First-principles data

When NiGeS3 (P-31m) (on the lattice of SnGeS3) is calculated with PBEsol+DMFT, the largest lasting moment of a d shell in the paramagnet is 0.494 μB, the largest instantaneous moment of a d shell is 1.205 μB and the mass enhancement of the quasiparticles is 1.543.
We ran PBEsol+DMFT on monoclinic PdGa2F8 (#12) and found that its largest lasting moment of a d shell in the paramagnet is 1.881 μB and its largest instantaneous moment of a d shell is 1.911 μB.
When tetragonal RuPtAl2 (#123) is calculated with PBEsol+DMFT, the largest lasting moment of a d shell in the paramagnet is 0.000 μB, the largest instantaneous moment of a d shell is 1.361 μB and the mass enhancement of the quasiparticles is 1.064.
When tetragonal V5B2P (#140) is calculated with PBEsol+DMFT, the largest lasting moment of a d shell in the paramagnet is 0.090 μB and the largest instantaneous moment of a d shell is 1.809 μB.